DFT results

ordered In0.75Al0.25P0.75Sb0.25 in R3m, no. 160, +3.38% shear strain between [0001] and [11-20] | DFT-r2SCAN | ⟨dNN⟩: 2.551 angstrom | shortest bond length from Sb to its first coordination sphere: 2.651 angstrom | first-shell Sb bond distance (max.): 2.727 angstrom
GaSc2N3 in Cmcm, +3% biaxial strain in the (100) plane, other dimensions held | DFT-r2SCAN | ⟨dNN⟩: 2.060 angstrom | shortest bond length from Ga to its first coordination sphere: 1.954 angstrom | first-shell Ga bond distance (max.): 2.321 angstrom